First-principles data

CoGa2O4 (P4122) by r2SCAN+U => principal component of the electric field gradient at the cobalt site -10.1 ×10²¹ V/m², η_Q(Co) 0.96, Co NQCC (absolute value) 103 MHz, highest nuclear quadrupole resonance frequency of cobalt 19.8 MHz
CsCuPS4 (No. 140) by r2SCAN+rVV10 => principal component of the electric field gradient at the cesium site 8.00 ×10²¹ V/m², η_Q(Cs) 0.00, Cs NQCC (absolute value) 0.663 MHz, highest nuclear quadrupole resonance frequency of cesium 0.142 MHz, principal component of the electric field gradient at the copper site -2.61 ×10²¹ V/m², η_Q(Cu) 0.29
ZrMnNi (No. 74) by r2SCAN meta-GGA => principal component of the electric field gradient at the zirconium site 1.88 ×10²¹ V/m², η_Q(Zr) 0.65, Zr NQCC (absolute value) 7.99 MHz, highest nuclear quadrupole resonance frequency of zirconium 2.24 MHz, principal component of the electric field gradient at the manganese site -2.31 ×10²¹ V/m², η_Q(Mn) 0.14
LaInGe (No. 63) by r2SCAN meta-GGA => principal component of the electric field gradient at the lanthanum site 5.80 ×10²¹ V/m², η_Q(La) 0.77, La NQCC (absolute value) 28.9 MHz, highest nuclear quadrupole resonance frequency of lanthanum 5.80 MHz, principal component of the electric field gradient at the indium site 13.9 ×10²¹ V/m², η_Q(In) 0.30
C16H15BrCl3NO2 (No. 2) by r2SCAN+rVV10 => principal component of the electric field gradient at the nitrogen site -5.79 ×10²¹ V/m², η_Q(N) 0.36, N NQCC (absolute value) 2.86 MHz, highest nuclear quadrupole resonance frequency of nitrogen 2.40 MHz, principal component of the electric field gradient at the bromine site 72.3 ×10²¹ V/m², η_Q(Br) 0.06
SrAgSb (P63/mmc) by r2SCAN+rVV10 => principal component of the electric field gradient at the antimony site -12.6 ×10²¹ V/m², η_Q(Sb) 0.00, Sb NQCC (absolute value) 165 MHz, highest nuclear quadrupole resonance frequency of antimony 49.4 MHz
Ti3Ir2Zn (No. 123) by r2SCAN meta-GGA => principal component of the electric field gradient at the zinc site 1.23 ×10²¹ V/m², η_Q(Zn) 0.00, Zn NQCC (absolute value) 3.64 MHz, highest nuclear quadrupole resonance frequency of zinc 1.09 MHz
VAl2 (No. 141) by r2SCAN meta-GGA => principal component of the electric field gradient at the vanadium site -1.64 ×10²¹ V/m², η_Q(V) 0.49, V NQCC (absolute value) 2.07 MHz, highest nuclear quadrupole resonance frequency of vanadium 0.432 MHz
CuAlTe2 (No. 122) by r2SCAN+rVV10 => principal component of the electric field gradient at the copper site 0.38 ×10²¹ V/m², η_Q(Cu) 0.00, Cu NQCC (absolute value) 2.00 MHz, highest nuclear quadrupole resonance frequency of copper 0.998 MHz, principal component of the electric field gradient at the aluminum site -0.022 ×10²¹ V/m², η_Q(Al) 0.00
Mg6Pd5As (Immm) by r2SCAN meta-GGA => principal component of the electric field gradient at the arsenic site -5.93 ×10²¹ V/m², η_Q(As) 0.78, As NQCC (absolute value) 44.6 MHz, highest nuclear quadrupole resonance frequency of arsenic 24.4 MHz
CsFeIrO6 (No. 149) by r2SCAN+U => principal component of the electric field gradient at the oxygen site 9.12 ×10²¹ V/m², η_Q(O) 0.53, O NQCC (absolute value) 5.65 MHz, highest nuclear quadrupole resonance frequency of oxygen 1.62 MHz
K2Cu3CdF12 (No. 166) by r2SCAN meta-GGA => principal component of the electric field gradient at the potassium site -0.39 ×10²¹ V/m², η_Q(K) 0.85, K NQCC (absolute value) 0.563 MHz, highest nuclear quadrupole resonance frequency of potassium 0.313 MHz, principal component of the electric field gradient at the copper site -9.41 ×10²¹ V/m², η_Q(Cu) 0.08
Sr3ZnAl (No. 63) by r2SCAN+rVV10 => principal component of the electric field gradient at the zinc site -0.30 ×10²¹ V/m², η_Q(Zn) 0.11, Zn NQCC (absolute value) 0.880 MHz, highest nuclear quadrupole resonance frequency of zinc 0.263 MHz, principal component of the electric field gradient at the aluminum site 0.41 ×10²¹ V/m², η_Q(Al) 0.27
BaAgAu10 (No. 47) by r2SCAN meta-GGA => principal component of the electric field gradient at the barium site 7.43 ×10²¹ V/m², η_Q(Ba) 0.65, Ba NQCC (absolute value) 42.4 MHz, highest nuclear quadrupole resonance frequency of barium 22.6 MHz, principal component of the electric field gradient at the silver site 5.10 ×10²¹ V/m², η_Q(Ag) 0.56
Sr2VWO6 (No. 12) by r2SCAN+U => principal component of the electric field gradient at the strontium site -1.89 ×10²¹ V/m², η_Q(Sr) 0.68, Sr NQCC (absolute value) 14.0 MHz, highest nuclear quadrupole resonance frequency of strontium 2.24 MHz, principal component of the electric field gradient at the vanadium site -5.94 ×10²¹ V/m², η_Q(V) 0.30
Ba2RhAuGa (No. 129) by r2SCAN meta-GGA => principal component of the electric field gradient at the rhodium site 3.94 ×10²¹ V/m², η_Q(Rh) 0.00, principal component of the electric field gradient at the gallium site 1.97 ×10²¹ V/m², η_Q(Ga) 0.00, Ga NQCC (absolute value) 8.14 MHz, highest nuclear quadrupole resonance frequency of gallium 4.07 MHz
SrPtP (No. 187) by r2SCAN meta-GGA => principal component of the electric field gradient at the strontium site -3.91 ×10²¹ V/m², η_Q(Sr) 0.00, Sr NQCC (absolute value) 28.9 MHz, highest nuclear quadrupole resonance frequency of strontium 4.81 MHz, principal component of the electric field gradient at the phosphorus site -3.43 ×10²¹ V/m², η_Q(P) 0.00
Ca2Pt4AuGe3 (P-4m2) by r2SCAN meta-GGA => principal component of the electric field gradient at the calcium site 1.60 ×10²¹ V/m², η_Q(Ca) 0.05, Ca NQCC (absolute value) 1.58 MHz, highest nuclear quadrupole resonance frequency of calcium 0.338 MHz